{"formula": "BaNi2Rh", "sg": "Pmmn", "xc": "r2SCAN meta-GGA", "electric field gradient Vzz at Ba [×10²¹ V/m²]": -17.1, "electric field gradient asymmetry η at the barium nucleus": 0.03, "Ba quadrupolar coupling constant CQ (absolute value) [MHz]": 97.7, "highest nuclear quadrupole resonance frequency of barium [MHz]": 48.9, "electric field gradient Vzz at Ni [×10²¹ V/m²]": -3.79, "electric field gradient asymmetry η at the nickel nucleus": 0.60}
{"formula": "InTaO4", "sg": "C2/m", "case": "+1.5% uniaxial strain along [010], other dimensions held", "xc": "r2SCAN meta-GGA", "static k value": 17.0}
{"formula": "Mn2FeIr", "sg": "I-4m2", "xc": "r²SCAN + spin-orbit coupling", "local orbital moment on Fe for spin quantisation along the c axis [μB]": 0.082, "orbital moment μL of Fe for spins parallel to the a axis [μB]": 0.094}
{"formula": "Ba2PtCu6Ga", "sg": "R-3m", "xc": "r2SCAN meta-GGA", "electric field gradient Vzz at Ba [×10²¹ V/m²]": -4.71, "electric field gradient asymmetry η at the barium nucleus": 0.00, "Ba quadrupolar coupling constant CQ (absolute value) [MHz]": 26.9, "highest nuclear quadrupole resonance frequency of barium [MHz]": 13.4, "electric field gradient Vzz at Cu [×10²¹ V/m²]": -5.70, "electric field gradient asymmetry η at the copper nucleus": 0.45}
{"formula": "I-42d AgAlTe2(110) on F-43m SiC(110)", "xc": "r²SCAN+rVV10 with HSE06 band edges", "valence band offset of AgAlTe2 with respect to SiC [eV]": 0.85, "conduction band offset of AgAlTe2 with respect to SiC [eV]": 0.59}
{"formula": "La2RuPN", "sg": "P4/nmm", "xc": "r2SCAN meta-GGA", "electric field gradient Vzz at Ru [×10²¹ V/m²]": 3.10, "electric field gradient asymmetry η at the ruthenium nucleus": 0.00, "Ru quadrupolar coupling constant CQ (absolute value) [MHz]": 34.5, "highest nuclear quadrupole resonance frequency of ruthenium [MHz]": 10.3, "electric field gradient Vzz at P [×10²¹ V/m²]": -0.74, "electric field gradient asymmetry η at the phosphorus nucleus": 0.00}
{"formula": "PbRuTeO6", "sg": "P312", "case": "at 10 GPa", "xc": "r2SCAN meta-GGA", "maximum site-projected spin moment [μB]": 1.222}
{"formula": "BaCaZn2Sn2", "sg": "P-3m1", "xc": "HSE06 hybrid DFT", "bandgap calculated with spin–orbit coupling (SOC) [eV]": 0.00}